LaY7O12 (I212121) was studied in r²SCAN, where its largest component of the Pockels tensor equals 0.31 pm/V, its max. electro-optic FOM (n³r) equals 2.29 pm/V and its largest electro-optic n³r normalised to the permittivity along the field equals 0.17 pm/V. BaIn2Bi (Cmcm) was studied in r²SCAN+rVV10, where its D(EF) with spin-orbit interaction equals 0.40 per eV per atom.